DFT results

formula; symmetry; method; remark; result
K3Cu3Th2S7; No. 63; HSEsol; -; cell volume (60 atoms) 1385 Å³
CaCl2; No. 166; rVV10; -; "cell volume (hexagonal axes) 492.6 Å³; number of formula units Z 6"
Si2C3; R3m; Tersoff (force field); doubtful: it relaxed to a cell whose proportions differ from the given one's by over 8%; "cell volume (hexagonal axes, Z = 6) 300.9 Å³; volume per atom 10.03 Å³"
Cu7Be; No. 123; DFT (r2SCAN); -; "cell volume 87.76 Å³; number of formula units Z 1"
LaScZn8Ga4; No. 12; DFT (r2SCAN); -; cell volume (28 atoms) 478.6 Å³
SnC3; No. 115; SCAN; -; cell volume (Z = 1) 41.03 Å³
MnTa4Se8; P63/mmc; DFT (r2SCAN); -; "cell volume 553.0 Å³; number of atoms in the cell 26; volume per atom 21.27 Å³"
body-centered cubic Pd; -; DFT (LDA); -; "cell volume 28.62 Å³; number of atoms in the cell 2; volume per atom 14.31 Å³"
cubic Sr2MgWO6; -; DFT (r2SCAN); -; "cell volume 495.3 Å³; number of formula units Z 4"
Li2AgSn; No. 216; PET-OMAD-S (machine-learned potential); -; "cell volume 272.0 Å³; number of formula units Z 4"
ZrNb5N6; C2/m; MACE-MPA-0 (machine-learned potential); -; "cell volume 273.1 Å³; number of atoms in the cell 24"
PdCu3; No. 166; mBEEF; -; "cell volume (hexagonal axes) 147.4 Å³; number of formula units Z 3"
Rh7Ga; No. 225; DFT-PBEsol; -; cell volume (32 atoms) 432.5 Å³
cubic CaSiO3 perovskite; No. 221; r2SCAN50; -; "cell volume 43.98 Å³; number of atoms in the cell 5"
Pb7Bi4Se13; No. 12; vdW-DF3-opt2; -; "cell volume 1409 Å³; number of atoms in the cell 48; volume per atom 29.36 Å³"
WCu8; No. 139; DFT (r2SCAN); -; "cell volume (Z = 2) 217.7 Å³; volume per atom 12.09 Å³"
Ti2CN; R-3m; DFT (r2SCAN); -; cell volume (hexagonal axes, Z = 3) 117.5 Å³
LiAg3Cd2Ge2Se6Te2; No. 1; PET-OMat-S (machine-learned potential); -; cell volume (16 atoms) 451.7 Å³
Cr2Nb2Si2N7; No. 164; DFT (r2SCAN); -; "cell volume 132.5 Å³; number of formula units Z 1"
Li3MgPt4Zn4; Cm; r2SCAN+SOC; -; "cell volume 333.4 Å³; number of atoms in the cell 24"
TaMoRh2; No. 123; SevenNet-l3i5 (machine-learned potential); -; cell volume (Z = 3) 185.9 Å³
SrMgPt4Sn2; No. 166; DFT-PBEsol; -; cell volume (hexagonal axes, 24 atoms) 474.8 Å³
SnSb2Te4; No. 119; DFT-PBEsol; -; cell volume (Z = 2) 455.9 Å³
Ti2GeSi3; No. 20; DFT-PBEsol; -; "cell volume 341.2 Å³; number of formula units Z 4"
In3AsSb2; No. 119; DFT-PBE; -; "cell volume (Z = 2) 415.1 Å³; volume per atom 34.59 Å³"
Ni5Cu; P-6m2; EAM (force field); -; cell volume (6 atoms) 66.96 Å³
CdZn2Te3; No. 156; DFT (LDA); -; cell volume (6 atoms) 174.2 Å³
K3I2Br; No. 164; DFT (r2SCAN); -; "cell volume 249.7 Å³; number of atoms in the cell 6"
Sn4GeSe6; No. 12; MACE-MPA-0 (machine-learned potential); -; "cell volume 596.6 Å³; number of atoms in the cell 22; volume per atom 27.12 Å³"
Ac2GeI2; No. 166; r2SCAN+rVV10; -; "cell volume (hexagonal axes) 618.3 Å³; number of atoms in the cell 15"
rock-salt ScC; -; DFT (LDA); -; "cell volume 96.76 Å³; number of atoms in the cell 8; volume per atom 12.10 Å³"
PrP2; No. 14; DFT (r2SCAN); -; "cell volume (12 atoms) 266.6 Å³; volume per atom 22.22 Å³"